Simulation summary

- MgCdSi2As4 (space group No. 82), aluminum substitutional on silicon (Al_Si), site 2b at 0 0 0.5, in the growth that favours it most: r²SCAN with HSE06 band edges ΔEf(q = +1) with the Fermi energy at the VBM 1.49 eV, ΔEf(q = 0) with the Fermi energy at the VBM 1.08 eV, ΔEf(q = -1) with the Fermi energy at the VBM 1.11 eV
- molybdenite (molybdenum disulfide) (space group No. 194), interstitial argon (Ar_i), in the growth that favours it most: r²SCAN+rVV10 with HSE06 band edges ΔEf(q = 0) with the Fermi energy at the VBM 3.88 eV
- zinc oxysulfate (Zn3O(SO4)2) (space group No. 11), zinc self-interstitial (Zn_i), in the growth that favours it most: r²SCAN with HSE06 band edges (remark: further charges may be stable) ΔEf(q = +2) with the Fermi energy at the VBM -3.68 eV, ΔEf(q = 0) with the Fermi energy at the VBM 3.32 eV
- Hf2TiS6 (space group C2/m), S vacancy, site 4i at 0.37 0 0.98, in the growth that favours it most: r²SCAN+rVV10 with HSE06 band edges (remark: further charges may be stable) ΔEf(q = +1) with the Fermi energy at the VBM 0.69 eV